| formula | space group | method | result |
|---|---|---|---|
| CaMgAlF7 | Imma | r2SCAN | unit cell volume 490.4 Å³; number of atoms in the cell 40 |
| RbCu3O2 | C2/c | r2SCAN | unit cell volume (Z = 4) 492.0 Å³; volume per atom 20.50 Å³ |
| Na2SnI4 | Cmmm | LDA | unit cell volume (Z = 2) 482.9 Å³ |
| Li4Ni3W2O11 | P1 | r²SCAN+U | unit cell volume (20 atoms) 196.6 Å³ |